Calculated properties

Calculations on ordered Ba₀.₅Sr₀.₅Sn₃ (R3̄m) with r2SCAN meta-GGA yield an E_above_hull of 69 meV/atom, an E_coh of 3.34 eV per atom, a D(E_F) of 0.46 per eV per atom, a band value of the electronic specific heat coefficient of 4.36 mJ/(mol K²), a calculated density of 6.32 g/cm3 and a DFT+SOC formation energy of -0.420 eV per atom.
Calculations on Cm₃CoAl₃Ge₂ (P6̄2m) with r2SCAN meta-GGA yield an E_above_hull of 11 meV/atom, an E_coh of 4.49 eV per atom, a D(E_F) of 0.33 per eV per atom, a band value of the electronic specific heat coefficient of 0.94 ×10⁻⁴ k_B/K per atom, a calculated density of 9.52 g/cm3 and a total magnetization of 21.86 μB per formula unit.
With r2SCAN meta-GGA, we obtain for Ti3Pd12Al (P4/mmm) an E_above_hull of 0.0 meV/atom, an E_coh of 4.84 eV per atom, a D(E_F) of 0.17 per eV per atom, a band value of the electronic specific heat coefficient of 6.2 mJ/(mol K²) and a calculated density of 10.22 g/cm3.
Calculations on Ga₄Pd₃Ir (R3) with r2SCAN meta-GGA yield an E_above_hull of 4 meV/atom, an E_coh of 4.45 eV per atom, a D(E_F) of 0.39 per eV per atom, a band value of the electronic specific heat coefficient of 7.44 mJ/(mol K²), a calculated density of 11.21 g/cm3 and a DFT+SOC formation energy of -0.596 eV per atom.
With r2SCAN meta-GGA, we obtain for Heusler InAg₂Nd an E_above_hull of 0.0 meV/atom, a D(E_F) of 0.32 per eV per atom, a band value of the electronic specific heat coefficient of 3.04 mJ/(mol K²) and a calculated density of 8.86 g/cm3.
Calculations on AgNiSc₂ (P4/mmm) with r2SCAN meta-GGA yield an E_above_hull of 2 meV/atom, an E_coh of 4.26 eV per atom, a D(E_F) of 0.72 per eV per atom, a band value of the electronic specific heat coefficient of 6.80 mJ/(mol K²) and a calculated density of 6.01 g/cm3.
With r2SCAN+rVV10, we obtain for Y₆Sb₅Te (C2/m) an E_above_hull of 0.0 meV/atom, an E_coh of 5.01 eV per atom, a D(E_F) of 0.19 per eV per atom, a band value of the electronic specific heat coefficient of 5.4 mJ/(mol K²), a calculated density of 5.96 g/cm3 and a DFT+SOC formation energy of -1.469 eV per atom.
With r2SCAN meta-GGA, we obtain for CoTaTi₄ (Cmmm) an E_above_hull of 94 meV/atom, an E_coh of 5.28 eV per atom, a D(E_F) of 1.00 per eV per atom, a band value of the electronic specific heat coefficient of 14.16 mJ/(mol K²), a calculated density of 7.42 g/cm3 and a DFT+SOC formation energy of -0.047 eV per atom.
Calculations on CrMoWNb (F4̄3m) with r2SCAN meta-GGA yield an E_above_hull of 130 meV/atom, an E_coh of 5.83 eV per atom, a D(E_F) of 0.58 per eV per atom, a band value of the electronic specific heat coefficient of 5.44 mJ/(mol K²), a calculated density of 11.6 g/cm3 and a DFT+SOC formation energy of 0.056 eV per atom.
With r2SCAN meta-GGA, we obtain for In₇Au₂Ba₃ (R3̄m) an E_above_hull of 80 meV/atom, an E_coh of 3.04 eV per atom, a D(E_F) of 0.50 per eV per atom, a band value of the electronic specific heat coefficient of 14.0 mJ/(mol K²), a calculated density of 7.84 g/cm3 and a DFT+SOC formation energy of -0.564 eV per atom.
Calculations on ordered Ba₀.₅Sr₀.₅InSn (P6₃/mmc) with r2SCAN meta-GGA yield an E_above_hull of 30 meV/atom, an E_coh of 3.18 eV per atom, a D(E_F) of 0.29 per eV per atom, a band value of the electronic specific heat coefficient of 2.01 mJ/(mol K²), a calculated density of 5.72 g/cm3 and a DFT+SOC formation energy of -0.657 eV per atom.
With r2SCAN meta-GGA, we obtain for PdIrMg₄La₂ (Amm2) an E_above_hull of 1 meV/atom, an E_coh of 3.76 eV per atom, a D(E_F) of 0.58 per eV per atom, a band value of the electronic specific heat coefficient of 10.96 mJ/(mol K²), a calculated density of 6.00 g/cm3 and a DFT+SOC formation energy of -0.511 eV per atom.